First-principles data

compound & symmetry & system & functional & remark & result \\
\hline
Tl$_2$Te$_3$O$_7$ & P$\bar{1}$, triclinic & - & r²SCAN+rVV10 & - & shear elastic modulus 18 GPa; Young's modulus 44 GPa \\
LiAlS$_3$O$_6$Cl$_4$ & Pnma, orthorhombic & - & r²SCAN+rVV10 & - & second-order elastic constant C$_{11}$ 26.7 GPa; second-order elastic constant C$_{12}$ 4.1 GPa; second-order elastic constant C$_{13}$ 7.5 GPa; second-order elastic constant C$_{22}$ 27.7 GPa; second-order elastic constant C$_{23}$ 8.9 GPa; second-order elastic constant C$_{33}$ 18.5 GPa \\
C2/m NbSb2(20-1) on C2/c Ta2O5(100) & - & - & r²SCAN+rVV10 & this method failed a lab check: work of separation & ideal work of separation 0.51 J m-2 \\
FrK$_2$Ag$_3$P$_2$ & R$\bar{3}$m, rhombohedral & - & r²SCAN+rVV10 & - & effective mass of holes in the a–b plane 0.47 m0; m*$_h$,∥c 1.1 m0 \\
As$_2$S$_5$ & Fdd2, orthorhombic & n-type carriers & HSE06 + spin-orbit coupling & - & maximum PF/τ at 300 K 11 ×10¹⁰ W/(m K² s); maximum PF/τ at 600 K 23 ×10¹⁰ W/(m K² s); maximum PF/τ at 900 K 29 ×10¹⁰ W/(m K² s) \\
Sr₃Tm₂UP₆ & C2/m, #12 & - & r²SCAN+rVV10 & - & U–P nearest-neighbor distance 2.69 Å; Tm–P nearest-neighbor distance 2.81 Å; Sr–P nearest-neighbor distance 3.03 Å \\
TmAlB4 & Pbam & - & DFT (r2SCAN) & - & second-order elastic constant C$_{44}$ 107 GPa; second-order elastic constant C$_{55}$ 107 GPa; second-order elastic constant C$_{66}$ 232 GPa \\
Na$_3$CeSn$_2$S$_6$ & C2/m, monoclinic & - & hybrid DFT (HSE06) & - & max abs(m) in Ce atomic spheres 0.99 μB \\